First-principles data

compound & space group & theory & cell volume V (Z = 1) [Å³] \\
\hline
Ni3Ag6Sn2Bi & P3m1, trigonal & PET-OMat-S (machine-learned potential) & 216.3 \\